First-principles data

Compound, Space group, Functional, Energy separation to the next band at the valence band maximum [eV]
Cd₄Te₃S, R3m, "a calculation of effective masses (r²SCAN on HSE06's structure, without spin-orbit coupling)", 0.00